First-principles data

Q: What does DFT-PBEsol give for cubic ZnMn3N (space group Pm-3m)?
A: The unit cell volume is 52.85 Å³ and the number of formula units Z is 1.

Q: What does DFT-r2SCAN give for orthorhombic MoVO5 (space group Ama2)?
A: The unit cell volume (28 atoms) is 576.0 Å³ and the volume per atom is 20.57 Å³.

Task: estimate the SevenNet-l3i5 (machine-learned potential) result for orthorhombic SnZnN2 (space group Ima2).
Answer: unit cell volume 278.0 Å³ and number of atoms in the cell 16

Task: estimate the HSEsol result for triclinic MoSnO4F2 (space group P-1).
Answer: unit cell volume 225.8 Å³ and number of atoms in the cell 16

Task: estimate the rev-vdW-DF2 result for tetragonal NbF5 (space group P4/n).
Answer: unit cell volume (Z = 2) 166.8 Å³ and volume per atom 13.90 Å³

Q: What does r2SCAN+U give for monoclinic Fe2NiLi2O5 (space group C2/m)?
A: The unit cell volume (Z = 4) is 388.8 Å³ and the volume per atom is 9.720 Å³.

Task: estimate the MACE-MPA-0 (machine-learned potential) result for MgMnAl (space group Pmmm).
Answer: unit cell volume 56.41 Å³ and number of atoms in the cell 3

Task: estimate the DFT-r2SCAN result for tetragonal FeCrTa2 (space group P4/mmm).
Answer: unit cell volume 57.88 Å³, number of formula units Z 1 and volume per atom 14.47 Å³